At the r2SCAN+rVV10 with HSE06 band edges level, a native arsenic interstitial in K3Ag3As2 (R-3m, #166) (under the most favorable growth conditions for the defect) shows a formation energy at the VBM for charge state +1 of 1.71 eV, a formation energy at the VBM for charge state 0 of 1.89 eV, a formation energy at the VBM for charge state -1 of 3.06 eV and a formation energy at the VBM for charge state -2 of 5.50 eV.

At the r²SCAN level, MnFeSi2 (P21, #4) shows a single-crystal elastic constant C44 of 110 GPa, a single-crystal elastic constant C55 of 110 GPa, a single-crystal elastic constant C66 of 115 GPa, a single-crystal elastic constant C15 of 5.0 GPa, a single-crystal elastic constant C25 of 9.5 GPa and a single-crystal elastic constant C35 of -1.7 GPa.